DFT results

tetragonal barium magnesium indium germanide (Ba2MgIn3Ge4) (P-4m2)
functional: r²SCAN
free-carrier plasma frequency: 4.59 eV
Fermi-surface rms average of v_F: 9.15 ×10⁵ m/s
ρ_0 × λ: 23.5 ×10⁻¹⁶ Ω m²
minimum plasma energy ħω_p: 1.07 eV
maximum Drude plasma frequency: 5.57 eV
ρ_0λ along the best axis: 16.3 ×10⁻¹⁶ Ω m²

orthorhombic AlCuSeS (I212121)
functional: r²SCAN+rVV10
magnetic moment per atom: 0.00 μB per atom

monoclinic calcium copper germanide (Ca3Cu3Ge) (C2/m)
functional: r²SCAN
L* value: 80
colour parameter a*: -1
b*: 8
C* (CIELAB color): 9

orthorhombic Sr-Mg-Zn compound SrMg6Zn6 (Immm)
functional: r²SCAN
plasma energy ħω_p: 5.3 eV
root mean square electron velocity on the Fermi surface: 0.79 ×10⁶ m/s
density of states at the Fermi level for both spins: 0.33 per eV per atom
EPC constant λ: 0.33
transport EPC parameter: 0.33
λ_tr-weighted median phonon energy: 13 meV

InSb(100) [F-43m] covered by ZnSnSb2(100) [I-42d], coincidence cell 2
functional: r²SCAN+rVV10
ideal work of separation: 1.42 J m⁻²
smallest atom-to-atom distance between the two slabs: 2.63 Å

triclinic copper niobium oxide (Cu3Nb2O8) (P-1)
functional: r²SCAN
elastic constant C44: 33.3 GPa
elastic constant C55: 37.1 GPa
elastic constant C66: 58.8 GPa
elastic constant C14: 7.6 GPa
elastic constant C15: 43.5 GPa
elastic constant C16: -13.7 GPa

triclinic iron vanadium oxide (FeV3O8) (P1)
functional: HSE06, on the structure from r²SCAN+U
high-frequency dielectric constant ε_∞: 6.99

α-CaF2
functional: r²SCAN
hull distance: 0.0 meV atom⁻¹
E_coh per atom: 5.53 eV per atom
ρ: 3.22 g cm⁻³
measured: cohesive energy = 1548 kJ/mol, density = 3.18 g/cm³ (CaF2 type)

monoclinic AgGeTeO6 (C2/c)
functional: r²SCAN
heat capacity per unit mass at constant volume and 298 K: 0.404 J/g·K

La2ZnSb4 (P-4m2)
functional: r²SCAN
modulus of elasticity in shear: 31 GPa
modulus of elasticity: 78 GPa

tetragonal magnesium hafnium nitride (MgHfN2) (I-42d)
functional: PBEsol
atomic volume: 13.9 Å3/atom

orthorhombic Ta-V-Ir-Pt compound TaVIrPt (Pmmm)
functional: r²SCAN
D(E_F): 0.51 per eV per atom

Sr3Pt8Ag (R3m)
functional: r²SCAN
shortest Pt–Pt bond length: 2.70 Å
d_NN(Sr–Pt): 3.09 Å
d_NN(Pt–Ag): 3.11 Å

Ca2CdTeO6 (P21/c)
functional: r²SCAN
average on-site force constant of Ca: 125 N/m
average on-site force constant of Cd: 149 N/m
average on-site force constant of Te: 737 N/m
average on-site force constant of O: 199 N/m

tetragonal La-Zn-Bi compound La4Zn3Bi8 (I-42m)
functional: r²SCAN+rVV10
La 5d PDOS per atom integrated over occupied states: 2.2
La 4f PDOS per atom integrated over occupied states: 0.2
centroid of the occupied La 4f PDOS (E_F = 0): -1.57 eV
Zn 3d PDOS per atom integrated over occupied states: 10
centroid of the occupied Zn 3d PDOS (E_F = 0): -8.13 eV
Bi 6s PDOS per atom integrated over occupied states: 1.7

monoclinic tantalum vanadium oxide (Ta2VO6) (C2/m)
functional: r²SCAN+U
K/G: 1.91
v_l: 5.27 km/s
speed of sound (transverse waves): 2.93 km/s
average sound speed v_avg: 3.26 km/s
T_D: 417 K
minimum lattice thermal conductivity: 1.1 W/mK